Computed values

Pd3InSn2Sb6 (No. 148) was studied in DFT (r2SCAN), where its volumetric mass density equals 7.821 g/cm³, its mean nearest-neighbour distance equals 2.705 Å, its cell parameter a equals 9.403 Å, its unit cell dimension c equals 11.66 Å and its mean distance between the indium site and the 6 closest atoms equals 2.978 Å.
Experimentally, unstrained AuCu (tetra-auricupride, P4/mmm) has a density of 15.03 g/cm³. AuCu (No. 221) ((001) biaxial strain, ε = +2.4%) was studied in DFT (r2SCAN), where its volumetric mass density equals 14.86 g/cm³, its mean nearest-neighbour distance equals 2.667 Å, its shortest bond length from Au to its first coordination sphere equals 2.667 Å, its longest Au–neighbour distance in the first coordination sphere equals 2.667 Å and its (001) out-of-plane strain equals -4.417 %.
Within DFT (r2SCAN), a-Fe–B–P (78 at.% Fe, 10 at.% B and 12 at.% P) (remark: a learned potential made the glass) is found to have a specific mass of 7.16 g/cm³.
Within DFT (r2SCAN), Ca23Ge4AsO32 (No. 1) is found to have a volumetric mass density of 3.57 g/cm³, an E_hull (compound itself excluded from the hull) of 118 meV/atom and a cohesive energy (E_coh) of 5.46 eV per atom.
BaMn2Si2 (No. 139) was studied in DFT (r2SCAN), where its volumetric mass density equals 4.86 g/cm³, its E_hull (compound itself excluded from the hull) equals 35 meV/atom, its cohesive energy (E_coh) equals 3.96 eV per atom and its DOS(EF) equals 0.20 per eV per atom.
Ca5BiPO2 (No. 8) was studied in DFT (r2SCAN), where its volumetric mass density equals 3.755 g/cm³, its mean nearest-neighbour distance equals 2.453 Å, its cell parameter a equals 14.74 Å, its cell length b equals 4.581 Å, its unit cell dimension c equals 6.963 Å and its conventional unit-cell parameter β equals 117.3 °.
Within r2SCAN+rVV10, amorphous In67Zn33 oxide (remark: a learned potential made the glass) is found to have a gravimetric density of 6.498 g/cm³, a Young modulus of 99.825 GPa, a mean coordination of the cations of 5.067, a bond length (mean) of 2.112 Å and a formation energy per atom of -1.698 eV per atom.
Experimentally, Ga3O3(PO4) (R3m) has a density of 4.807 g/cm³ (single crystal, 293 K, X-ray density, single-crystal XRD). Ga3O3(PO4) (R3m) was studied in DFT (r2SCAN), where its volumetric mass density equals 4.81 g/cm³, its E_hull (compound itself excluded from the hull) equals -2 meV/atom and its cohesive energy (E_coh) equals 5.10 eV per atom.
non-crystalline zinc tin oxide (Zn0.62Sn0.38O1.38) was studied in r2SCAN+rVV10 (remark: a learned potential made the glass), where its gravimetric density equals 6.136 g/cm³, its Young modulus equals 110.144 GPa, its mean coordination of the cations equals 4.901, its bond length (mean) equals 2.023 Å and its formation energy per atom equals -1.667 eV per atom.
Experimentally, Ni3Bi2S2 (parkerite, Pmc21) has a density of 8.4 g/cm³. Ni3Bi2S2 (No. 59) was studied in r2SCAN+rVV10, where its volumetric mass density equals 8.73 g/cm³, its cohesive energy (E_coh) equals 4.03 eV per atom and its DOS(EF) equals 0.285 per eV per atom.
Zr2Si3Te (No. 63) was studied in DFT (r2SCAN), where its volumetric mass density equals 5.45 g/cm³, its E_hull (compound itself excluded from the hull) equals -3 meV/atom, its cohesive energy (E_coh) equals 5.39 eV per atom and its DOS(EF) equals 0.21 per eV per atom.
BeGeAs2 (No. 33) was studied in DFT (r2SCAN), where its volumetric mass density equals 4.86 g/cm³, its E_hull (compound itself excluded from the hull) equals 14 meV/atom and its cohesive energy (E_coh) equals 3.59 eV per atom.
Within r2SCAN+rVV10, BaCu2SnTe4 (No. 23) is found to have a volumetric mass density of 5.71 g/cm³.
In experiments on BaAl4 (I4/mmm), the density is 3.54 g/cm³ (X-ray density). Within DFT-PBEsol, BaAl4 (No. 139) is found to have a volumetric mass density of 3.55 g/cm³, an E_hull (compound itself excluded from the hull) of -90 meV/atom and a DOS(EF) of 0.26 per eV per atom.
LaAlSiS5 (No. 69) was studied in r2SCAN+rVV10, where its volumetric mass density equals 2.60 g/cm³, its E_hull (compound itself excluded from the hull) equals 108 meV/atom and its cohesive energy (E_coh) equals 4.92 eV per atom.
Within hybrid DFT (HSE06), LaN2 (No. 2) is found to have a volumetric mass density of 6.32 g/cm³ and an E_hull (compound itself excluded from the hull) of 103 meV/atom.
Within DFT (r2SCAN), AlMo5 (Cmmm) is found to have a volumetric mass density of 9.070 g/cm³, a mean nearest-neighbour distance of 2.678 Å, a cell parameter a of 4.428 Å, a cell length b of 9.399 Å, a unit cell dimension c of 4.458 Å and a mean distance between the aluminum site and the 8 closest atoms of 2.751 Å.
Within DFT-PBEsol, Zn2In2N2SO (No. 6) is found to have a volumetric mass density of 5.819 g/cm³, a mean nearest-neighbour distance of 2.071 Å, a cell parameter a of 5.706 Å, a cell length b of 3.558 Å, a unit cell dimension c of 6.135 Å and a conventional unit-cell parameter β of 90.50 °.
Within DFT (r2SCAN), Sc12SbAsSe10 (C2/m) is found to have a volumetric mass density of 5.050 g/cm³, a mean nearest-neighbour distance of 2.706 Å, a cell parameter a of 12.92 Å, a cell length b of 11.69 Å, a unit cell dimension c of 6.752 Å and a conventional unit-cell parameter β of 100.2 °.
Within DFT (r2SCAN), Hf2TcCo (Fm-3m) is found to have a volumetric mass density of 12.98 g/cm³, an E_hull (compound itself excluded from the hull) of -14 meV/atom, a cohesive energy (E_coh) of 6.46 eV per atom and a DOS(EF) of 0.33 per eV per atom.
Ti3Cu2Al (No. 227) was studied in DFT (r2SCAN), where its volumetric mass density equals 5.49 g/cm³, its cohesive energy (E_coh) equals 4.47 eV per atom and its DOS(EF) equals 0.853 per eV per atom.
Cs3CoCl5 (No. 62) was studied in r2SCAN+U+rVV10, where its volumetric mass density equals 3.49 g/cm³ and its E_hull (compound itself excluded from the hull) equals 0 meV/atom.
TiPt2Se6 (C2/m) was studied in r2SCAN+rVV10, where its volumetric mass density equals 7.612 g/cm³, its mean nearest-neighbour distance equals 2.522 Å, its cell parameter a equals 13.42 Å, its cell length b equals 3.674 Å, its unit cell dimension c equals 8.335 Å and its conventional unit-cell parameter β equals 104.5 °.
non-crystalline Sn0.56Al0.39In0.05Ox was studied in r2SCAN+rVV10 (remark: a learned potential made the glass), where its specific mass equals 5.60 g/cm³.